Cd<sub>2</sub>ZnS<sub>3</sub> (space group Imm2), N dopant on a S site, Wyckoff position 2b at (0, 0.5, 0.72), most favourable chemical potential limit for the defect by r2SCAN with HSE06 band edges → charge-state +3 formation energy (E<sub>F</sub> at the VB maximum) 3.21 eV, charge-state +2 formation energy (E<sub>F</sub> at the VB maximum) 2.88 eV, charge-state 0 formation energy (E<sub>F</sub> at the VB maximum) 3.44 eV, charge-state -1 formation energy (E<sub>F</sub> at the VB maximum) 3.90 eV
CdZn<sub>3</sub>O<sub>4</sub> (space group Pmn2<sub>1</sub>), missing Zn atom, Wyckoff position 4b at (0.25, 0.34, 0.5), most favourable chemical potential limit for the defect by r2SCAN with HSE06 band edges → charge-state +2 formation energy (E<sub>F</sub> at the VB maximum) 3.63 eV, charge-state +1 formation energy (E<sub>F</sub> at the VB maximum) 4.34 eV, charge-state 0 formation energy (E<sub>F</sub> at the VB maximum) 4.86 eV, charge-state -1 formation energy (E<sub>F</sub> at the VB maximum) 5.15 eV, charge-state -2 formation energy (E<sub>F</sub> at the VB maximum) 6.36 eV
Y2Hf2O5Se2 (space group I4/mmm), N on Se's site, in the growth that favours it most by r2SCAN with HSE06 band edges (remark: further charges may be stable) → charge-state +1 formation energy (E<sub>F</sub> at the VB maximum) 3.73 eV, charge-state 0 formation energy (E<sub>F</sub> at the VB maximum) 3.28 eV, charge-state -1 formation energy (E<sub>F</sub> at the VB maximum) 4.02 eV
columbite-type ZnV<sub>2</sub>O<sub>6</sub>, vanadium-on-Zn antisite defect, growth conditions giving the lowest defect formation energy by r2SCAN with HSE06 band edges (remark: further charges may be stable) → charge-state +3 formation energy (E<sub>F</sub> at the VB maximum) -6.26 eV, charge-state +2 formation energy (E<sub>F</sub> at the VB maximum) -4.30 eV, charge-state +1 formation energy (E<sub>F</sub> at the VB maximum) -2.07 eV, charge-state 0 formation energy (E<sub>F</sub> at the VB maximum) 0.52 eV, charge-state -1 formation energy (E<sub>F</sub> at the VB maximum) 3.47 eV, charge-state -3 formation energy (E<sub>F</sub> at the VB maximum) 9.79 eV
HgCd4Se5 (space group P3m1), Se vacancy, site 1b at 1/3 2/3 0.17, in the growth that favours it most by r2SCAN+rVV10 with HSE06 band edges (remark: further charges may be stable) → charge-state +2 formation energy (E<sub>F</sub> at the VB maximum) 0.25 eV, charge-state +1 formation energy (E<sub>F</sub> at the VB maximum) 1.16 eV, charge-state 0 formation energy (E<sub>F</sub> at the VB maximum) 0.99 eV
Ba<sub>2</sub>CaTe<sub>3</sub> (space group P-3m1), missing Ca atom, growth conditions giving the lowest defect formation energy by r2SCAN+rVV10 with HSE06 band edges → charge-state +2 formation energy (E<sub>F</sub> at the VB maximum) 1.39 eV, charge-state +1 formation energy (E<sub>F</sub> at the VB maximum) 2.26 eV, charge-state 0 formation energy (E<sub>F</sub> at the VB maximum) 2.48 eV, charge-state -1 formation energy (E<sub>F</sub> at the VB maximum) 2.76 eV, charge-state -2 formation energy (E<sub>F</sub> at the VB maximum) 3.56 eV
Sr<sub>2</sub>ZnPdO<sub>5</sub> (space group Cmc2<sub>1</sub>), Zn-on-Sr antisite defect, 4a position, fractional coordinates 0, 0.1, 0, equilibrated with the crystal's decomposition phases by r2SCAN with HSE06 band edges → charge-state 0 formation energy (E<sub>F</sub> at the VB maximum) 0.61 eV
Tl3BS3 (space group P21/m), Pb on Tl's site, site 4f at 0.28 0.55 0.67, in the growth that favours it most by r2SCAN with HSE06 band edges → charge-state +1 formation energy (E<sub>F</sub> at the VB maximum) -0.57 eV, charge-state 0 formation energy (E<sub>F</sub> at the VB maximum) 1.18 eV
Sr<sub>2</sub>GaGeN (space group P2<sub>1</sub>/m), Cr dopant on a Ga site, growth conditions giving the lowest defect formation energy by r2SCAN with HSE06 band edges → charge-state +2 formation energy (E<sub>F</sub> at the VB maximum) 2.89 eV, charge-state +1 formation energy (E<sub>F</sub> at the VB maximum) 1.96 eV, charge-state 0 formation energy (E<sub>F</sub> at the VB maximum) 1.95 eV, charge-state -1 formation energy (E<sub>F</sub> at the VB maximum) 2.50 eV
Li<sub>3</sub>SbO<sub>4</sub> (space group P2/c), Si dopant on a Sb site, growth conditions giving the lowest defect formation energy by r2SCAN with HSE06 band edges → charge-state 0 formation energy (E<sub>F</sub> at the VB maximum) 2.45 eV, charge-state -1 formation energy (E<sub>F</sub> at the VB maximum) 4.15 eV
InAlSb<sub>2</sub> (space group P-4m2), interstitial Al, growth conditions giving the lowest defect formation energy by r2SCAN+rVV10 with HSE06 band edges (remark: further charges may be stable) → charge-state +2 formation energy (E<sub>F</sub> at the VB maximum) 1.52 eV, charge-state 0 formation energy (E<sub>F</sub> at the VB maximum) 2.97 eV
PdGeSeS<sub>2</sub> (space group C2/m), missing Ge atom, growth conditions giving the lowest defect formation energy by r2SCAN+rVV10 with HSE06 band edges → charge-state +2 formation energy (E<sub>F</sub> at the VB maximum) 1.49 eV, charge-state +1 formation energy (E<sub>F</sub> at the VB maximum) 2.16 eV, charge-state 0 formation energy (E<sub>F</sub> at the VB maximum) 2.86 eV, charge-state -2 formation energy (E<sub>F</sub> at the VB maximum) 5.10 eV, charge-state -3 formation energy (E<sub>F</sub> at the VB maximum) 8.06 eV